Computed values

We ran r2SCAN meta-GGA on a (107) slab of Ba3Ag4Cd4 [Immm, #71] (remark: perhaps lowered by a distortion) and found that its γ_surf is 0.54 J/m^2.
When Sc3HfCd4 [P4/mmm] is calculated with MACE-MPA-0 (machine-learned potential), the volume per atom is 22.0 Å³/atom.
When RbBaMnS4 [P21/m] is calculated with r2SCAN+rVV10, the conduction-band density-of-states effective mass is 0.68 m₀, the effective density of states in the conduction band at 300 K is 1.4e+19 cm⁻³, the separation between the lowest conduction band and the next one of the same spin is 0.20 eV, the spin splitting between the conduction band edges is 0.93 eV, the effective mass of holes is 1.6 m₀ and the mh* (DOS) is 1.6 m₀.
When La5Mg3 [P4/mmm, #123] is calculated with r2SCAN meta-GGA, the C_abs/V of a small sphere in water (400–700 nm) is 19 μm²/μm³ and the C_abs/V of a small sphere in water (700–1350 nm) is 5.1 μm²/μm³.
When TcH2Br6 [C2/c, #15] is calculated with r2SCAN+rVV10, the effective mass of electrons is 23.00 m₀.
We ran r2SCAN meta-GGA on Y2Ni7Al12 [P-6, #174] and found that its Y 4d contribution to N(EF) in states per eV per Y atom is 0.45, its Ni 3d contribution to N(EF) in states per eV per Ni atom is 0.27 and its Al 3p contribution to N(EF) in states per eV per Al atom is 0.17.
We ran PBEsol+DMFT at 600 K with a fixed double counting on CaLaTiNbO6 [Cc, #9] (double counting: fixed, bands: pbesol, kelvin: 600) and found that its percentage of magnetic-ion-derived states at the poorer edge of the DMFT gap Eg, reported as 0 if Eg is zero or set by a wide band is 0.00 %.
When V3Mn6AlGa2 [Immm, #71] is calculated with r2SCAN meta-GGA (remark: doubtful), the enthalpy of formation is -0.34 eV per atom.
We ran r2SCAN meta-GGA on a (110) slab of chalcopyrite zinc silicon diphosphide (ZnSiP2-terminated, with ZnSiP2 beneath, from the bulk band edges) and found that its surface ionization potential is 5.62 eV.
We ran r2SCAN+D3(BJ) on CBrN [R3m, #160] and found that its volume per atom is 21.7 Å³/atom.
When EuHg [R-3m, #166] is calculated with PBEsol+SOC, the DOS near EF (about ±0.4 eV) is 3.011 states/eV per atom, the maximum local spin moment is 6.594 Bohr magnetons, the highest atom-resolved orbital moment mL in absolute value is 0.340 Bohr magnetons and the energy per atom referenced to the CsCl-type structure is 216.4 meV/atom.
When Mg5MnI12 [C2/m, #12] is calculated with r2SCAN+U+rVV10, the net magnetic moment μ is 0.00 Bohr magnetons per atom.
We ran r2SCAN+rVV10 on K3CePu3Se8 [R-3m, #166] and found that its spin polarization of the current is 100 %.
We ran r2SCAN meta-GGA on Mg13Co [C2/m, #12] and found that its number of electrons per f.u. not assigned to any atom is 1.21.
When RaCr2O6 [C2/m] is calculated with r2SCAN+U, the net magnetic moment μ is 0.22 Bohr magnetons per atom.
When ordered Sn0.5Ge0.5Se [P2_1/m, #11] is calculated with r2SCAN+rVV10, the shortest Ge–Se distance is 2.57 Å and the shortest Sn–Se distance is 2.74 Å.
When a (001) slab of T-lanthanum copper oxide [I4/mmm, #139] (O-terminated, with La beneath, from the bulk band edges) is calculated with r2SCAN meta-GGA, the E_vac − E_CBM is 3.29 eV.
We ran r2SCAN+rVV10 with HSE06 band edges on the WSi2(110)/monolayer GeS junction (remark: the sheet didn't stay whole; this method failed a lab check: a barrier's change between two contacts, against spectra) and found that its ΦBn is 0.899 eV and its ΦBp is 1.501 eV.
When CaYRhPd [P4mm, #99] is calculated with r2SCAN meta-GGA, the number of electrons in occupied 4d states per Y atom is 2.0, the occupied Y 4d band centre relative to EF is -2.38 eV, the number of electrons in occupied 4d states per Rh atom is 8.7, the occupied Rh 4d band centre relative to EF is -2.06 eV, the number of electrons in occupied 4d states per Pd atom is 9.5 and the occupied Pd 4d band centre relative to EF is -2.95 eV.
We ran r2SCAN + spin-orbit coupling on CsBaP3 [C2/m, #12] and found that its spin-splitting energy ΔE (VB) is 0.00 meV, its valence-band spin-splitting constant is 0.00 eV Å, its spin splitting of the conduction band is 0.00 meV and its k-linear conduction-band spin-splitting coefficient is 0.00 eV Å.
We ran r2SCAN+rVV10 on K2CdBr3Cl [Immm] and found that its shortest Cd–Cl distance is 2.59 Å, its shortest Cd–Br distance is 2.70 Å and its shortest K–Br distance is 3.21 Å.
When CaMg6Ga6 [Immm, #71] is calculated with r2SCAN meta-GGA, the Drude plasma energy ħΩ_p is 6.36 eV, the root-mean-square Fermi velocity is 10.1 ×10⁵ m/s, the ρλ is 13.4 ×10⁻¹⁶ Ω m², the minimum plasma frequency is 4.47 eV, the maximum Drude plasma frequency is 7.26 eV and the resistivity–mean free path product along the best axis is 11.4 ×10⁻¹⁶ Ω m².
When half-Heusler HoNiBi is calculated with r2SCAN meta-GGA, the centroid of the Ho-projected phonon DOS is 111 cm-1, the centroid of the Ni-projected phonon DOS is 156 cm-1 and the centroid of the Bi-projected phonon DOS is 102 cm-1.
When a film of Bi2GeTe4(0001) (R-3m) on PbTiO3(110) (Pm-3m) is calculated with r2SCAN+rVV10 with HSE06 band edges, the valence band discontinuity ΔEv (positive if higher in the film) is 1.24 eV and the conduction band discontinuity ΔEc (positive if higher in the film) is -1.12 eV.